| compound | symmetry | system | theory | remark | result |
|---|---|---|---|---|---|
| TaFe5 | Cmmm | - | r2SCAN meta-GGA | - | unscreened free-carrier plasma energy ħω_p 4.57 eV; lowest bare plasma energy over all polarisations 3.92 eV; lowest volume plasmon energy Ep 16.99 eV; total solar absorptance of an opaque surface 41 %; visible transmittance T_vis at a film thickness of 10 nm 18 %; hyperbolic bandwidth 0.00 eV |
| S1 Se3 Te2 Zr3 | P3m1 | biaxially strained by +1.2% in the (0001) plane | rev-vdW-DF2 | - | electronic DOS in a window of about ±0.2 eV centered on the Fermi energy 0.236 states/eV per atom; elastic strain energy 2.399 meV atom⁻¹; mean biaxial stress (tension positive) 1.288 GPa |
| HfS2(0001) on TeO3(0001) | - | - | r2SCAN+rVV10 | - | work of separation W_sep 1.14 J/m^2; d_min (film–substrate) 1.51 Å; interfacial dipole shift -0.33 eV |
| Ba1 Ni1 O4 Sr2 | C2/c | - | rigid-ion Morse (force field) | - | frequency of the lowest Γ-point optical mode (negative values denote imaginary frequencies) 17.32 1/cm |
| Br5 Cd1 K1 Rb2 | I4/mcm | - | r2SCAN+rVV10 | - | me* 0.47 m_0 |
| Eu11 Sb12 Zn6 | C2/m | - | r2SCAN+rVV10 | - | Eu 5d partial density of states at the Fermi level per eV per Eu atom 0.10; Eu 4f partial density of states at the Fermi level per eV per Eu atom 0.25; Zn 3d partial density of states at the Fermi level per eV per Zn atom 0.002; Sb 5s partial density of states at the Fermi level per eV per Sb atom 0.004; Sb 5p partial density of states at the Fermi level per eV per Sb atom 0.064 |
| Mg5Rh2 | P63/mmc | - | r2SCAN meta-GGA | - | formation energy per atom -0.37 eV atom⁻¹ |
| Ga2 Si2 Sr3 | Immm | - | r2SCAN meta-GGA | - | density of states at the Fermi level 0.27 per eV per atom |
| B1 Se3 Y1 | P21/c | - | r2SCAN meta-GGA | - | me* 0.95 m_0 |
| θ-Al2O3 | - | Mn diffusing interstitially, net charge 0, unpaired electrons: 3 | HSE06 hybrid DFT | - | migration energy along [0 1 0] 0.02 eV |
| Sc2TiVO6 | R3 | neutral Sc vacancy (site 2 of 2), 40-atom cell | mTASK | not the ground state | net μ_spin per cell 9 μB; largest local spin magnetic moment μ_spin 2.187 μB |
| La4 Pt1 S1 Se2 | P2/m | - | r2SCAN+rVV10 | - | optical absorption per unit volume of a small spherical particle in water between 400 and 700 nm 16 μm²/μm³; optical absorption per unit volume of a small spherical particle in water between 700 and 1350 nm 14 μm²/μm³ |
| Ag3 In2 Pd1 Zr2 | P-4m2 | - | r2SCAN meta-GGA | - | electronic DOS in a window of about ±0.2 eV centered on the Fermi energy 0.259 states/eV per atom |
| Al1 Ca10 Nb1 O50 Si10 Ti8 | P-1 | - | r2SCAN meta-GGA | - | electron DOS mass mde 3.3 m_0; effective DOS Nc (T = 300 K) 1.5e+20 cm⁻³; energy offset of the second conduction band from the first 0.00 eV; mh* 4.0 m_0; hole density-of-states effective mass 2.9 m_0; 300 K effective density of valence-band states NV 1.2e+20 cm⁻³ |
| Gd1 Ge1 Sc1 | I4/mmm | (100) surface plane, t_film = 4.2 Å | DFT (PBEsol) | - | magnetic moment 2.66 Bohr magnetons per atom |
| Co1 Ir2 Sc4 | R-3m | - | r2SCAN + spin-orbit coupling | - | magnetocrystalline anisotropy constant 2.15 MJ/m³ |
| Mg1 Pd6 Ta1 | P4/mmm | - | r2SCAN meta-GGA | - | atomic volume 15.2 Å³/atom |
| Ba2MnScO6 | Fm-3m | - | r2SCAN+U | - | CIE L* 44; a* (CIELAB colour) 2; color parameter b* -9; metric chroma C*ab 9 |
| B4 Ba5 F2 O10 | C2/c | (10-1) surface plane, terminated by Ba over O, from the bulk band edges | HSE06 hybrid DFT | - | conduction band minimum below the vacuum level -0.69 eV |
| Be2 Nd2 O7 Si1 | P-421m | for T = 300 K | r2SCAN meta-GGA | - | frequency at 50% cumulative lattice thermal conductivity for 100 nm grains 84 1/cm; frequency at 90% cumulative lattice thermal conductivity for 100 nm grains 293 1/cm |
| Li3PO4(100) on Ag2GeO3(011) | - | - | r2SCAN+rVV10 | - | work of separation W_sep 0.83 J/m^2; d_min (film–substrate) 1.97 Å; interfacial dipole shift -0.56 eV |
| Nb1 P1 Ta2 | Cmcm | (010) surface plane, t_film = 9.6 Å | DFT (PBEsol) | - | electronic DOS in a window of about ±0.2 eV centered on the Fermi energy 0.839 states/eV per atom |
| NiPt6Cu | C2/m | - | r2SCAN meta-GGA | - | average Ni Bader charge 0.54 e; average Pt Bader charge -0.17 e; average Cu Bader charge 0.47 e |
| Nb(110) on RbNdS2(10-14) | - | - | r2SCAN+rVV10 | this method failed a lab check: work of separation | work of separation W_sep 1.25 J/m^2 |